- WRhAl (P3_112, No. 151): SevenNet-l3i5 (machine-learned potential) frequency of the lowest Γ-point optical mode (negative values denote imaginary frequencies) 68.51 cm⁻¹
- PbSi3CGe3 (Pmm2), +1.2% biaxial strain in the (100) plane: DFT-r2SCAN frequency of the lowest Γ-point optical mode (negative values denote imaginary frequencies) 79.95 cm⁻¹
- Ti2VSn (Ama2, No. 40): MACE-MPA-0 (machine-learned potential) frequency of the lowest Γ-point optical mode (negative values denote imaginary frequencies) 71.17 cm⁻¹
- NiPd (R-3m, No. 166), using the NiCu cell parameters: DFT-PBEsol frequency of the lowest Γ-point optical mode (negative values denote imaginary frequencies) 92.66 cm⁻¹
- chalcopyrite CdGeP2 (I-42d), -0.5% uniaxial strain along [001]: DFT-PBEsol frequency of the lowest Γ-point optical mode (negative values denote imaginary frequencies) 59.86 cm⁻¹
- CdH4O2Br2 (C2/m, No. 12), using the MgH4O2Br2 cell parameters: DFT-PBEsol frequency of the lowest Γ-point optical mode (negative values denote imaginary frequencies) -134.1 cm⁻¹, one-third of the trace of the high-frequency dielectric tensor 3.073, static refractive index n(0) averaged over directions 1.753
- BaCaPd (P21/m), on the lattice of BaCaNi: DFT-PBEsol frequency of the lowest Γ-point optical mode (negative values denote imaginary frequencies) 61.89 cm⁻¹
- Mg3PCl3 (Pm): DFT-HSE06 frequency of the lowest Γ-point optical mode (negative values denote imaginary frequencies) 65.30 cm⁻¹
- KP3 (I4/mcm, No. 140), using the RbP3 cell parameters: r²SCAN+D3(BJ)-ATM frequency of the lowest Γ-point optical mode (negative values denote imaginary frequencies) 31.93 cm⁻¹, one-third of the trace of the high-frequency dielectric tensor 4.782, static refractive index n(0) averaged over directions 2.187
- CaCu4P2 (R-3m, No. 166), biaxial ε∥ = +1%, (0001) plane: DFT-r2SCAN frequency of the lowest Γ-point optical mode (negative values denote imaginary frequencies) 64.36 cm⁻¹
- Li2Cd2PSb (R3m): BEEF-vdW frequency of the lowest Γ-point optical mode (negative values denote imaginary frequencies) 45.85 cm⁻¹
- Y3Si2 (P4/mbm): PET-OMat-S (machine-learned potential) frequency of the lowest Γ-point optical mode (negative values denote imaginary frequencies) 91.41 cm⁻¹
- NaFeO6Br (P312, No. 149), using the NaFeO6I cell parameters: DFT-HSE06 frequency of the lowest Γ-point optical mode (negative values denote imaginary frequencies) 118.3 cm⁻¹
- CaYPt2 (Amm2, No. 38): DFT-PBEsol frequency of the lowest Γ-point optical mode (negative values denote imaginary frequencies) 73.41 cm⁻¹, total EPC strength λ 0.202, mean free path of electrons at room temperature 13.31 nm
- YScGe (P4/nmm, No. 129): DFT-PBEsol frequency of the lowest Γ-point optical mode (negative values denote imaginary frequencies) 92.22 cm⁻¹, phonon resistivity ρph perpendicular to c at room temperature 78.72 μΩ-cm, phonon-limited resistivity along the c axis at room temperature 87.01 μΩ-cm, total EPC strength λ 0.343, mean free path of electrons at room temperature 2.657 nm
- GeVCSn (Cc, No. 9), 5 GPa: DFT-PBEsol frequency of the lowest Γ-point optical mode (negative values denote imaginary frequencies) 53.83 cm⁻¹